Simulation summary

At the PET-MAD-S 1.6+D3(BJ) (machine-learned potential) level, LiNa2CuO2 (space group I4/mmm, #139) shows a wavenumber of the lowest-lying optical phonon at the Brillouin zone centre (negative if imaginary) of 172.1 cm-1, a lattice thermal conductivity (κxx + κyy + κzz)/3 at 300 K of 8.504 W m-1 K-1, a lattice contribution to the thermal conductivity normal to the c axis at 300 K of 4.635 W m-1 K-1, a lattice thermal conductivity parallel to c (300 K) of 16.24 W m-1 K-1 and an average κL at 300 K (isotopically pure) of 8.607 W m-1 K-1. According to HSE06 hybrid DFT, CsZnP (space group P-6m2) has a wavenumber of the lowest-lying optical phonon at the Brillouin zone centre (negative if imaginary) of 65.40 cm-1. According to PET-OMAD-S+D3(BJ) (machine-learned potential), PbZn2Te3 (space group Imm2, #44) has a wavenumber of the lowest-lying optical phonon at the Brillouin zone centre (negative if imaginary) of 21.80 cm-1. According to DFT-LDA, Mg6In2N (space group Fm-3m) has a wavenumber of the lowest-lying optical phonon at the Brillouin zone centre (negative if imaginary) of 87.67 cm-1. At the DFT (PBEsol) level, Cd2AsI (space group I-42d) (on the lattice of Cd2AsBr) shows a wavenumber of the lowest-lying optical phonon at the Brillouin zone centre (negative if imaginary) of 13.77 cm-1. According to r2SCAN meta-GGA, CuAu2 (space group C2/m, #12) (cell parameters taken from PdAu2) has a wavenumber of the lowest-lying optical phonon at the Brillouin zone centre (negative if imaginary) of 38.04 cm-1. At the DFT (PBEsol) level, NbAl2Mn3 (space group P4/mmm, #123) shows a wavenumber of the lowest-lying optical phonon at the Brillouin zone centre (negative if imaginary) of 137.1 cm-1. At the rVV10 level, InSnCrF6 (space group P3) shows a wavenumber of the lowest-lying optical phonon at the Brillouin zone centre (negative if imaginary) of 54.72 cm-1.